DFT results

Calculations on C6H4HgN4S2 (C2/c) with r2SCAN+rVV10 yield an entropy of lattice vibrations at 50 K of 49 J/(mol K), an entropy of lattice vibrations at 100 K of 121 J/(mol K), an entropy of lattice vibrations at 200 K of 226 J/(mol K), an entropy of lattice vibrations at 298 K of 306 J/(mol K), an entropy of lattice vibrations at 600 K of 488 J/(mol K) and an entropy of lattice vibrations at 1000 K of 658 J/(mol K).